DFT results

When FePdMg<sub>2</sub>N [P4/mmm, tetragonal] is calculated with MACE-MPA-0 (machine-learned potential), the volume of the conventional unit cell is 66.65 Å³, the number of atoms in the cell is 5 and the volume per atom is 13.33 Å³. We ran vdW-DF-cx on niobium nitride [Fm-3m, cubic] and found that its unit cell volume (Z = 4) is 84.64 Å³. We ran GGA-PBE on Pb<sub>4</sub>SnSeS<sub>4</sub> [Imm2, orthorhombic] and found that its unit cell volume (20 atoms) is 543.7 Å³. When RuCoPtCu [P4mm, tetragonal] is calculated with GGA-PBEsol, the volume of the unit cell (4 atoms) is 50.14 Å³ and the volume per atom is 12.54 Å³. When InAlN<sub>2</sub> [P3m1, trigonal] is calculated with GGA-PBE, the unit cell volume is 53.01 Å³, the number of atoms in the cell is 4 and the volume per atom is 13.25 Å³. When zinc-blende SrO [F-43m] is calculated with rigid-ion Morse (force field), the cell volume V is 185.5 Å³ and the number of formula units Z is 4. When Pb2I3Br [P-3m1] is calculated with r2SCAN-L, the cell volume V is 219.1 Å³, the number of formula units Z is 1 and the volume per atom is 36.51 Å³. When WRh<sub>6</sub>Pt<sub>2</sub>Zn [P2/m, monoclinic] is calculated with r²SCAN, the unit cell volume (Z = 1) is 142.2 Å³. When Cu<sub>2</sub>NiIn [R3m, rhombohedral] is calculated with r²SCAN, the unit cell volume (hexagonal axes) is 2111 Å³ and the number of formula units Z is 39. We ran PBE+U on Fe<sub>3</sub>AlB<sub>6</sub>O<sub>15</sub> [R3, rhombohedral] and found that its unit cell volume (hexagonal axes) is 839.2 Å³, its number of formula units Z is 3 and its volume per atom is 11.19 Å³. We ran r²SCAN on Zn<sub>7</sub>V<sub>3</sub>O<sub>12</sub>(SO<sub>4</sub>)(OH)<sub>3</sub> [P6<sub>3</sub>mc, hexagonal] and found that its unit cell volume is 726.0 Å³, its number of formula units Z is 2 and its volume per atom is 11.00 Å³. We ran r2SCAN+rVV10 on RuPd3P5 [P21/c] and found that its cell volume V is 563.8 Å³ and its number of formula units Z is 4.